r2SCAN meta-GGA run on tetragonal BeMgGe2P4 [I-4] finished: frequency of the lowest Γ-point optical mode (negative values denote imaginary frequencies) = 124.3 cm⁻¹, average ε_∞ = 9.219, mean long-wavelength refractive index = 3.036
r2SCAN shifted to the HSE06 gap run on LiHgPd2F8 [C2/m] finished: calculated absorption onset relative to the band gap = 0.00 eV, lowest photon energy with direct absorption coefficient α_dir ≥ 10 μm⁻¹ = 0.49 eV, ideal solar cell efficiency for a 0.5 μm thick absorber with direct absorption only = 11.3 %
r2SCAN meta-GGA run on orthorhombic RhZr4C2 [Cmcm] finished: Zr 4d PDOS at E_F (states/eV/Zr atom) = 0.48, Rh 4d PDOS at E_F (states/eV/Rh atom) = 0.23, C 2p PDOS at E_F (states/eV/C atom) = 0.090
r2SCAN+U run on rhombohedral CrInSr3O6 [R-3c], neutral indium vacancy, In-rich finished: ΔE_f = 4.20 eV
PBEsol+DMFT run on AuRhO2 [R-3m], +3.6% shear strain between [1-100] and [0001] finished: largest local d moment surviving at long times in the paramagnet = 0.016 Bohr magnetons, largest instantaneous d-shell moment m_inst = 1.009 Bohr magnetons
r2SCAN with HSE06 band edges run on orthorhombic ordered Sn0.875Ge0.125O2 [Immm], aluminum on the germanium site (remark: further charges may be stable) finished: transition level ε(0/1-) measured from the VBM = 0.93 eV, transition level ε(0/1-) measured down from the CBM = 1.91 eV
rVV10 run on monoclinic Nb4C2SeSTe2 [Cm], +1.5% biaxial strain in the (100) plane, other dimensions held finished: frequency of the lowest Γ-point optical mode (negative values denote imaginary frequencies) = 86.96 cm⁻¹
HSE06 hybrid DFT run on amorphous Al2HfO5, hydrogen in an interstitial position, mean over sites (remark: this method missed its lab check; a learned potential made the glass) finished: vertical level position in the gap measured from E_V, charge change -1 to 0 = 0.36 eV, vertical defect level below E_c, charge state -1 to 0 = 5.37 eV